When Ba3Si2As4 (space group C2/c) is calculated with r2SCAN meta-GGA, the D_calc is 4.61 g cm⁻³, the ΔE vs. competing phases is -14 meV per atom and the energy of cohesion is 3.98 eV/atom.

When Se-site F (F(Se)) in spinel Y2MgSe4 is calculated with HSE06 hybrid DFT, the donor level (0/+1) above Ev is 2.13 eV and the donor level (0/+1) below Ec is 0.04 eV.

We ran r2SCAN meta-GGA on RuCuZn (space group #129) and found that its ε1 at 633 nm is -6.2 and its ε2 at 633 nm is 36.

We ran r²SCAN+rVV10 on a Bi2GeS4(0001) slab (space group #166) and found that its VBM depth below vacuum is 6.25 eV.

When Bi-site Ni (Ni(Bi)) in Sr2Bi2O2Se3 (space group #12) (in the growth environment that most promotes this defect) is calculated with r²SCAN with HSE06 band edges (remark: further charges may be stable), the E_f(q = -1, EF = E_VBM) is 1.63 eV, the E_f(q = -2, EF = E_VBM) is 2.96 eV and the E_f(q = -3, EF = E_VBM) is 4.83 eV.

When ZrTa2C (space group Cmmm) is calculated with MACE-MPA-0 (machine-learned potential) (remark: without LO-TO splitting), the top zone-centre optical mode is 440 cm-1.

When CuAg4 (space group #129) is calculated with r2SCAN meta-GGA, the 3d orbital population per Cu atom (occupied states) is 9.8, the occupied Cu 3d band center relative to the Fermi level is -2.81 eV, the 4d orbital population per Ag atom (occupied states) is 9.9 and the occupied Ag 4d band center relative to the Fermi level is -4.80 eV.

When KPd2In3 (space group #63) is calculated with r2SCAN meta-GGA, the r2SCAN London penetration depth λL in the clean limit, including any SOC correction is 56 nm, the clean-limit coherence length (r2SCAN, with any SOC correction) is 2669 nm, the electron–phonon coupling constant times mean square phonon energy is 48.4 meV² and the α²F-weighted log-average phonon energy from r2SCAN, including any correction for SOC is 8.7 meV.

We ran r2SCAN meta-GGA on Cs2LaU3O12 (space group #166) and found that its Fermi-level DOS projected onto La 5d orbitals (per eV per La atom) is 0.089, its Fermi-level DOS projected onto La 4f orbitals (per eV per La atom) is 0.055, its Fermi-level DOS projected onto U 6d orbitals (per eV per U atom) is 0.010, its Fermi-level DOS projected onto U 5f orbitals (per eV per U atom) is 0.27 and its Fermi-level DOS projected onto O 2p orbitals (per eV per O atom) is 0.52.

We ran r2SCAN meta-GGA on the (111) surface of Bi3TiO7 (space group C2221) (ending in O over O and Bi2O) and found that its work function is 6.00 eV.

When Ba2WMoO8 (space group I-4) is calculated with r2SCAN meta-GGA, the barium phonon band centre is 100 cm-1, the tungsten phonon band centre is 191 cm-1, the molybdenum phonon band centre is 288 cm-1 and the oxygen phonon band centre is 427 cm-1.

We ran r²SCAN+rVV10 on Hg3(SO4)2(OH)2·H2O (space group C2/c) and found that its ⟨V_Bader⟩(Hg) is 18.8 Å^3, its ⟨V_Bader⟩(H) is 1.6 Å^3, its ⟨V_Bader⟩(S) is 3.5 Å^3 and its ⟨V_Bader⟩(O) is 13.9 Å^3.

When Ra2YMoO6 (space group Immm) is calculated with r²SCAN+U, the CBM effective mass is 0.92 m₀.

We ran r²SCAN+rVV10 on SiC2N4(100) (distorted by relaxation) deposited on phosphorene (remark: this method missed its lab check) and found that its electronic contribution to the film material's bulk dielectric constant along the normal is 2.49.

When Ga7S10 (space group #155) is calculated with HSE06 hybrid DFT, the calculated electronic band gap is 3.39 eV.

We ran EAM (force field) on WAg2 (space group #71) and found that its frequency of the lowest Γ-point optical mode (negative values denote imaginary frequencies) is 85.88 cm-1.

When Li4SmEr3Se8 (space group #166) is calculated with r²SCAN shifted to the HSE06 gap (remark: 4f levels left out), the calculated offset of the absorption onset above the band gap is 1.10 eV, the energy at which direct absorption first reaches 10 per micrometre is 3.52 eV, the α at 589 nm (direct transitions only) is 0.00 per μm and the ideal solar conversion efficiency of a 0.5 micron thick PV cell without phonon-assisted absorption is 2.4 %.

When C6H6N4O4 (space group #2) is calculated with r²SCAN+rVV10, the mean atoms-in-molecules (AIM) charge on C is 0.33 e, the mean atoms-in-molecules (AIM) charge on H is 0.37 e, the mean atoms-in-molecules (AIM) charge on O is -0.53 e and the mean atoms-in-molecules (AIM) charge on N is -0.51 e.

When V2IrC (space group #194) is calculated with the Boltzmann equation for a metal (on r²SCAN's electron-phonon coupling, with PBEsol's spin-orbit correction), the r2SCAN electron mean free path at 300 K, including any spin-orbit correction is 5.0 nm, the ρph(300 K) is 22.23 μΩ·cm, the line resistivity at 8 nm linewidth and 300 K (square cross-section, r2SCAN with any spin-orbit coupling correction) is 27.5 μΩ·cm, the τ_Drude (300 K, r2SCAN, SOC-corrected where applicable) is 10.9 fs, the r2SCAN electrical resistivity anisotropy ratio (max/min, including any SOC correction) is 1.58 and the electrical resistivity due to phonon scattering at 300 K in the direction of highest conductivity (r²SCAN plus any spin-orbit coupling correction) is 19.52 μΩ·cm.

We ran r2SCAN meta-GGA on Li8Te2SeS (space group #139) and found that its formation energy is -1.30 eV/atom.

When Ba5Y2Al2ZrO13 (space group #194) is calculated with r2SCAN meta-GGA, the magnetization M is 0.00 μB/atom.

When RbCu2Br2Cl (space group #63) is calculated with r²SCAN+rVV10, the conduction-band effective mass along a is 0.35 m₀, the me* along b is 0.36 m₀ and the effective mass of electrons along the crystallographic c axis is 0.38 m₀.

We ran r²SCAN+rVV10 on Ag3TaSe2S2 (space group #35) and found that its mean force-constant self-term for Ag is 68 N/m, its mean force-constant self-term for Ta is 351 N/m, its mean force-constant self-term for Se is 137 N/m and its mean force-constant self-term for S is 155 N/m.

We ran r2SCAN meta-GGA on Ti3Nb3Ge2 (space group #155) and found that its mean atoms-in-molecules (AIM) charge on Ti is 0.99 e, its mean atoms-in-molecules (AIM) charge on Nb is 0.00 e and its mean atoms-in-molecules (AIM) charge on Ge is -1.49 e.